First-principles data

According to r2SCAN+rVV10, the (110) face of Ag₂SnTe₂Se (space group Cmc2₁) (terminated by SnTeSe over Ag) has a Δz of surface Se (positive away from the slab center) of 0.20 Å, a Δz of surface Te (positive away from the slab center) of 0.10 Å and a Δz of surface Sn (positive away from the slab center) of -0.71 Å. At the r2SCAN level, Na₂MnCr₂Se₆ (space group C2/m) (at 300 K) shows a third- to second-order force ratio F3/F2 in percent at classical thermal displacements of 19, a four-phonon percentage of the total scattering rate of heat-carrying phonons of 11 and a percentage contribution of tunneling to thermal conductivity of 7. According to r2SCAN, Ca₃Tm₂UN₆ (space group C2/m) has a Vzz at the U nucleus of 19.7 ×10²¹ V/m² and a ηQ(U) of 0.04. At the r2SCAN+rVV10 level, NaSr4GaAs2Te3 (space group P2/m) shows a net magnetization of 0.00 μB per atom.